## Co4Pt5 (space group I4/mmm)
r2SCAN results
unit-cell volume (18 atoms): 245.3 Å³